Simulation summary

[PBE] ZnTe in F-43m: cell volume = 237.6 Å³, number of formula units Z = 4
[r2SCAN+U+rVV10] Sr₂NiReO₆ in I4/m: unit cell volume (Z = 2) = 241.2 Å³
[GAM] In₃GaN₂As₂ in Cm: cell volume = 343.4 Å³, number of formula units Z = 2
[r2SCAN+rVV10] AlSnO₂ in P2₁2₁2₁: unit-cell volume = 241.3 Å³, number of atoms in the cell = 16
[MACE-MPA-0 (machine-learned potential)] BeZn₃SeTe₃ in Amm2: cell volume V = 422.9 Å³, number of atoms in the cell = 16
[r2SCAN] Sc₃GaO in Pmmm: cell volume V = 83.95 Å³, number of atoms in the cell = 5
[PBEsol] VWCN in Amm2: unit cell volume = 150.6 Å³, number of formula units Z = 4
[r2SCAN+rVV10] PbO-type FeSe: unit cell volume = 84.04 Å³, number of formula units Z = 2
[MACE-MPA-0 (machine-learned potential)] CrTiZrN₃ in Imm2: cell volume V (Z = 2) = 122.3 Å³
[BLYP] ottemannite Sn₂S₃ in Pnma (remark: it relaxed far from the starting structure): unit-cell volume (20 atoms) = 789.2 Å³
[r2SCAN+rVV10] Ga17As15 in I-43m: volume of the conventional unit cell (Z = 2) = 1446 Å³
[PBE+D3(BJ)] InBNP in P3m1: cell volume = 64.21 Å³, number of formula units Z = 1, volume per atom = 16.05 Å³
[PBEsol] W₂Si in I4/mcm: unit cell volume (Z = 4) = 172.0 Å³
[vdW-DF-cx] InSnTe₂ in P4/mmm: unit-cell volume (Z = 1) = 125.7 Å³, volume per atom = 31.42 Å³
[r2SCAN] Zr₂SiGeO₈ in I4̄m2: cell volume V = 272.9 Å³, number of atoms in the cell = 24
[LDA] Al₂SbAs in P4̄m2: unit-cell volume (4 atoms) = 102.5 Å³
[HSE06] BiInO₃ in Pna2₁: unit cell volume = 283.6 Å³, number of atoms in the cell = 20
[r2SCANh] Cu₁₆GaAl₁₅Se₁₆S₁₆ in C2: unit cell volume (128 atoms) = 2552 Å³, volume per atom = 19.94 Å³
[r2SCAN] Y₂SeO₆ in P2₁2₁2₁: unit-cell volume = 442.4 Å³, number of atoms in the cell = 36, volume per atom = 12.29 Å³
[PBEsol] ScNbO₄ in P2₁/c: cell volume V (Z = 2) = 130.0 Å³
[r2SCAN] Sb₂O₅ in C2/c: unit cell volume = 322.8 Å³, number of formula units Z = 4, volume per atom = 11.53 Å³
[r2SCAN+rVV10] AgMg₂InTe₄ in I4̄2m: unit cell volume = 534.7 Å³, number of formula units Z = 2
[SevenNet-l3i5 (machine-learned potential)] ZrSn2SiO8 in Cm: unit cell volume = 654.4 Å³, number of formula units Z = 2
[r2SCAN] NbO(PO₄) in Pca2₁: conventional cell volume (Z = 8) = 800.2 Å³
[PET-OMat-S (machine-learned potential)] Sc₂Ga₃BN₆ in Cm: conventional cell volume (24 atoms) = 274.5 Å³, volume per atom = 11.44 Å³
[PBEsol] LaYTa2O8 in P2: unit cell volume (12 atoms) = 154.1 Å³, volume per atom = 12.84 Å³
[PBEsol] In2GaPAs2 in Pm: conventional cell volume = 305.1 Å³, number of atoms in the cell = 12
[HSE06] CoSi in Pnma: cell volume V = 89.10 Å³, number of atoms in the cell = 8
[r2SCAN+rVV10] CoO(OH) in Pmn2₁: unit-cell volume (8 atoms) = 54.00 Å³
[PET-OMAD-S+D3(BJ) (machine-learned potential)] HfZrCl₈ in P2: unit cell volume = 255.0 Å³, number of formula units Z = 1
[PET-OMat-S (machine-learned potential)] Sr3CdIn2 in P4/mmm: unit cell volume (Z = 1) = 203.5 Å³
[PET-OMAD-S (machine-learned potential)] BaNbAs₂ in R3̄m: cell volume (hexagonal axes) = 286.2 Å³, number of formula units Z = 3, volume per atom = 23.85 Å³